crystal, space group, case, theory, exfoliation energy in HSE06 without a dispersion term [meV/Å²]
VO2(IO3), Pc, "scheme: MBD-FI, parts: layers", HSE06 without dispersion (on r2SCAN+D4's structures), 9.7